Cr3CAs in Cmcm by DFT-r2SCAN => mean Bader charge on chromium atoms 0.96 e, mean Bader charge on carbon atoms -1.66 e, mean Bader charge on arsenic atoms -1.23 e
CdHgAsBr in Pmc21 by r²SCAN+rVV10 => magnetic moment per atom 0.00 Bohr magnetons per atom
Mo2TiSiC4 in P3m1 by DFT-PBEsol => cell volume per atom 11.7 Å³ per atom
CuSbO3F in P-1 by r²SCAN shifted to the HSE06 gap => n(0) 1.98, ε_inf 3.92, real part of the complex refractive index at 589 nm 2.06, birefringence Δn at long wavelengths 0.263, Δn(589 nm) 0.333, Abbe value 13
Nb2Ti3B6 in Cmmm, B interstitial (B_i) by DFT-r2SCAN => B binding energy (one added atom) -2.07 eV, change in cell volume induced by one extra boron atom 9.5 Å3, total magnetic moment of the cell with one extra B atom relative to the pristine cell 0.00 μB
half-Heusler BiIrHf by DFT-r2SCAN => ε′(633 nm) 21, dielectric loss factor ε″ at 633 nm wavelength 8.0
Rb2NdPuTe4 in P2/m by r²SCAN+rVV10 => valence-band separation E_v1 − E_v2 within the VBM spin channel 0.02 eV
2D heterostructure MoSeS/MoS2 by r²SCAN+rVV10 with HSE06 band edges (remark: this method failed a lab check: barrier for holes) => barrier height for holes going from MoS2 to MoSeS 0.062 eV